Computed values

When a Cu_Cd center in MgCd2ZnSe4 [I-4, #82] is calculated with the study of a defect in HSE06 (with r²SCAN+rVV10's lattice and size correction), the defect's acceptor level by HSE06, above the valence-band top is 0.80 eV and the defect's deepest level by HSE06, from the nearer band edge is 0.80 eV.